| Compound | Space group | Functional | Remark | Result |
|---|---|---|---|---|
| InSbTe3 | P321 | r2SCAN+rVV10 | - | volume of the conventional unit cell (70 atoms) 2348 Å³ |
| CaLaGaHfO₆ | Pc, No. 7 | r2SCAN meta-GGA | - | cell volume V (20 atoms) 246.8 Å³ |
| In₂Ga₅PSb₆ | R3m, No. 160 | PET-OMAD-S (machine-learned potential) | - | cell volume (hexagonal axes, 42 atoms) 1215 Å³; volume per atom 28.92 Å³ |
| ScMnSi | P4/nmm, No. 129 | HSE06 hybrid DFT | doubtful | cell volume 106.3 Å³; number of formula units Z 2 |
| TlNbSe₃ | Cmc2₁, No. 36 | r2SCAN meta-GGA | - | conventional cell volume 555.2 Å³; number of formula units Z 4 |
| TaMo | Pm-3m | DFT (PBEsol) | - | unit cell volume (2 atoms) 32.60 Å³ |
| calcium ferrite-type strontium indium oxide | - | r2SCAN+rVV10 | - | cell volume (Z = 4) 368.2 Å³ |
| PtTiCuAl | P42/mmc | optPBE-vdW | - | cell volume (8 atoms) 116.9 Å³ |
| CsCl-type PdMn | - | MACE-MPA-0 (machine-learned potential) | not the ground state | cell volume V 30.39 Å³; number of atoms in the cell 2 |
| WB₄ (tungsten tetraboride) | R3̄m, No. 166 | r2SCAN+rVV10 | - | cell volume V (hexagonal axes, Z = 3) 123.6 Å³; volume per atom 8.240 Å³ |
| GaAl₃N₂As₂ | P3m1, No. 156 | DFT-LDA | - | unit cell volume 126.8 Å³; number of formula units Z 1; volume per atom 15.85 Å³ |
| Sn₄Se₅ | I4/m, No. 87 | MACE-MPA-0 (machine-learned potential) | - | cell volume V 501.6 Å³; number of formula units Z 2 |
| LiSm₂YTe₅ | Cmc2₁, No. 36 | r2SCAN meta-GGA | - | volume of the unit cell 1065 Å³; number of formula units Z 4; volume per atom 29.57 Å³ |
| Mg₂Si (dimagnesium silicide) | Fm3̄m, No. 225 | DFT (PBE) | - | cell volume 257.2 Å³; number of formula units Z 4; volume per atom 21.43 Å³ |
| Th3Ni3Sn4 | I-43d | r2SCAN meta-GGA | - | unit-cell volume 900.4 Å³; number of formula units Z 4 |
| CsCl-type MgAg | - | PW91 | - | cell volume 36.88 Å³; number of atoms in the cell 2; volume per atom 18.44 Å³ |
| hexagonal close-packed palladium | - | DFT-LDA | - | unit cell volume (2 atoms) 28.43 Å³ |
| Nb2CoFeS2 | Pm | PET-OMat-S (machine-learned potential) | - | cell volume 90.67 Å³; number of formula units Z 1 |
| Sc₃Ni₈Pt | R3m, No. 160 | r2SCAN meta-GGA | - | volume of the conventional unit cell (hexagonal axes) 468.4 Å³; number of formula units Z 3 |
| NbRu₄Zn₂Ge | P4/mmm, No. 123 | AM05 | - | conventional cell volume 109.3 Å³; number of atoms in the cell 8 |
| CoPO4 | P21 | r2SCAN+U | - | unit cell volume 183.6 Å³; number of formula units Z 2; volume per atom 15.30 Å³ |
| TaWS | P4/nmm, No. 129 | DFT (PBE) | - | volume of the unit cell 106.4 Å³; number of atoms in the cell 6 |
| Zr₄V₄SiGe₃ | Pm, No. 6 | r2SCAN meta-GGA | - | conventional cell volume 200.7 Å³; number of formula units Z 1; volume per atom 16.73 Å³ |
| NaLiRu₂O₆ | C2, No. 5 | DFT (PBEsol) | - | cell volume V 221.2 Å³; number of formula units Z 2 |